formula & space group & system & method & remark & Ea(H2* dissociation, r2SCAN) [eV] & energy of the H2 dissociation transition state with the r2SCAN functional [eV] & dissociative chemisorption energy of H2 with fragments on neighbouring sites at the r²SCAN level [eV] \\
\hline
Co2GeSe(101) & Pmn2_1, #31 & - & r²SCAN & on the Ge side of (101), next to Co & 0.21 & 0.08 & 0.08 \\
PdPtB & P212121 & (110) surface & r²SCAN & on (110), nearest to Pt & 0.01 & -0.59 & -0.75 \\